## V2O5 (space group P4/n), ion: H, by: interstitial, directions: 3
a learned potential (on structures that it relaxed and DFT didn't) results
E_m (H_i, 3D, MLIP): 0.41 eV